monoclinic PtLi2O3 (space group C2/m, No. 12) by r2SCANh → volume 9 Å³/atom